First-principles data

| Formula | Space group | Functional | Remark | Result |
|---|---|---|---|---|
| CdGdAsO | P4/nmm | r2SCAN | another spin order may be lower | magnetic moment 7.00 μB per formula unit |
| Fe2Na2OTe2 | I4/mmm | PBEsol | another spin order may be lower | total spin moment per formula unit 7.76 μB |